* dhcp Au: PBEsol Debye characteristic temperature from elastic data 154.7 K [experiment: Au (fcc, Fm-3m): Debye temperature 165 K (0 K, calorimetric)]
* hexagonal La$_{2}$O$_{2}$S: PBEsol Debye characteristic temperature from elastic data 372.7 K
* SrCd$_{2}$As$_{2}$ (C2/m): PBEsol Debye characteristic temperature from elastic data 250.5 K
* CaAl$_{2}$C$_{2}$ (P$\bar{3}$m1): PBEsol Debye characteristic temperature from elastic data 848.5 K
* MoPd$_{3}$ (I4/mmm): PBEsol Debye characteristic temperature from elastic data 405.6 K
* ZrTaGe2 (R-3m): PBE Debye characteristic temperature from elastic data 316.7 K
* RuNi (R-3m): PBEsol Debye characteristic temperature from elastic data 522.1 K
* ordered In$_{0.5}$Al$_{0.5}$P (P$\bar{4}$m2): PBEsol Debye characteristic temperature from elastic data 375.0 K